zircon LuO₄V, for T = 300 K | r²SCAN | upper cut-off frequency enclosing 50% of the integrated spectral thermal conductivity κ(ω) 66 cm-1 | upper cut-off frequency enclosing 90% of the integrated spectral thermal conductivity κ(ω) 220 cm-1